Simulation summary

Task: estimate the r2SCAN meta-GGA result for hexagonal antiperovskite SbBa3N.
Answer: volume of the conventional unit cell (10 atoms) 332.7 Å³